DFT results

When CuCOBr in Pmn2<sub>1</sub> is calculated with rVV10, the lowest optical phonon at the zone centre (negative if imaginary) is 53.57 cm⁻¹.